Computed values

crystal & space group & theory & remark & result \\
\hline
Si2 Zr3 & P4/mbm, tetragonal & DFT (r2SCAN) & - & conventional cell volume 187.2 Å³; number of atoms in the cell 10 \\
Mn6 Ni16 P7 & Fm-3m, cubic & DFT (r2SCAN) & - & unit cell volume 1300 Å³; number of atoms in the cell 116; volume per atom 11.21 Å³ \\
Al4 Hg1 S1 Sb4 & R3m, rhombohedral & DFT-PBEsol & - & unit cell volume (hexagonal axes) 852.4 Å³; number of formula units Z 3 \\
Cu2 O4 Si1 Zn1 & I-4, tetragonal & DFT-PBEsol & - & unit cell volume (16 atoms) 176.4 Å³; volume per atom 11.02 Å³ \\
ordered CdS0.8Te0.2 & I-4m2, tetragonal & DFT-PBEsol & - & volume of the conventional unit cell (20 atoms) 530.1 Å³ \\
Cs4Na2Li2Te3Se & Fmm2 & DFT (r2SCAN) & - & conventional cell volume 1765 Å³; number of atoms in the cell 48 \\
Lu3 Nb1 O7 & Cmcm, orthorhombic & B3LYP & - & cell volume V (44 atoms) 568.7 Å³ \\
Al3 Ni2 Pt1 & Fmm2, orthorhombic & DFT-PBEsol & - & cell volume V (Z = 4) 319.3 Å³; volume per atom 13.30 Å³ \\
Ag1 Ga1 Zr1 & Amm2, orthorhombic & DFT-PBEsol & doubtful: it relaxed to a cell whose proportions differ from the given one's by over 8% & unit cell volume 106.6 Å³; number of atoms in the cell 6; volume per atom 17.77 Å³ \\
C2 Tc1 U1 & Pnma, orthorhombic & DFT (r2SCAN) & - & volume of the unit cell 194.2 Å³; number of atoms in the cell 16 \\
ZrGe2 (zirconium digermanide) & P6/mmm, hexagonal & PET-OMAD-S (machine-learned potential) & - & unit cell volume (3 atoms) 55.66 Å³ \\
As2 K1 Rh5 Zr1 & P4/mmm, tetragonal & DFT-PBE & - & cell volume 170.1 Å³; number of formula units Z 1; volume per atom 18.90 Å³ \\
As1 Cd1 Fr2 Sb1 Zn1 & Cm, monoclinic & DFT (r2SCAN) & - & cell volume V (24 atoms) 893.1 Å³ \\
Cu3 Pt4 & I4/mmm, tetragonal & MEAM (force field) & - & unit-cell volume (14 atoms) 192.4 Å³ \\
Ca1 Ge1 S4 Zn1 & I-4, tetragonal & DFT (r2SCAN) & - & volume of the conventional unit cell (Z = 2) 312.8 Å³ \\
BeSe (beryllium selenide) & P-3m1, trigonal & rev-vdW-DF2 & - & cell volume V 73.68 Å³; number of formula units Z 2; volume per atom 18.42 Å³ \\
Ge3 Mg1 Mn4 & P4/nmm, tetragonal & DFT (r2SCAN) & - & volume of the conventional unit cell 793.9 Å³; number of formula units Z 6 \\
C2 N2 S3 & Pnma, orthorhombic & rVV10 & doubtful: it relaxed to a cell whose proportions differ from the given one's by over 8% & volume of the conventional unit cell 524.9 Å³; number of atoms in the cell 28; volume per atom 18.75 Å³ \\
La2 Mg1 & I4/mmm, tetragonal & DFT-PBEsol & - & unit cell volume (6 atoms) 187.7 Å³ \\
Ca2 Cu1 Ni2 & Immm, orthorhombic & DFT (r2SCAN) & - & unit cell volume (10 atoms) 181.5 Å³ \\
Mg1 O2 Pb1 & P4/nmm, tetragonal & PET-OMAD-S+D3(BJ) (machine-learned potential) & - & unit cell volume 110.6 Å³; number of atoms in the cell 8 \\
Cd1 F6 Mo1 Na1 & P312, trigonal & r2SCAN+U & - & unit-cell volume 129.7 Å³; number of formula units Z 1; volume per atom 14.41 Å³ \\
Ge1 Hf3 O8 & Pmmm, orthorhombic & DFT-PBE & - & conventional cell volume (Z = 1) 144.6 Å³ \\
C1 Cr2 Sc2 Si2 & C2/m, monoclinic & MACE-MPA-0 (machine-learned potential) & - & cell volume V (Z = 2) 201.2 Å³ \\
Ba1 Mg1 O3 Sr1 & C2/c, monoclinic & hybrid DFT (HSE06) & - & unit cell volume (48 atoms) 792.0 Å³; volume per atom 16.50 Å³ \\
As1 Bi1 S1 Te2 & R3m, rhombohedral & rev-vdW-DF2 & - & unit-cell volume (hexagonal axes, 15 atoms) 429.3 Å³ \\
B3 Ga1 N2 P2 & P3m1, trigonal & DFT (LDA) & - & unit cell volume 79.70 Å³; number of atoms in the cell 8; volume per atom 9.962 Å³ \\
silicon-III & - & GFN1-xTB (tight binding) & - & conventional cell volume 322.8 Å³; number of atoms in the cell 16 \\
Au1 Ba1 Ge1 Zn2 & I4mm, tetragonal & DFT-PBEsol & - & unit-cell volume 213.0 Å³; number of atoms in the cell 10; volume per atom 21.30 Å³ \\
S2 Se1 Te1 W2 & Imm2, orthorhombic & PET-MAD-S 1.6+D3(BJ) (machine-learned potential) & - & unit cell volume 492.8 Å³; number of formula units Z 4 \\
CsCuBeCl4 & I-4 & DFT-PBE & - & volume of the unit cell (Z = 2) 416.6 Å³ \\
Ag1 Al5 & P1, triclinic & MACE-MPA-0 (machine-learned potential) & - & cell volume 100.4 Å³; number of formula units Z 1 \\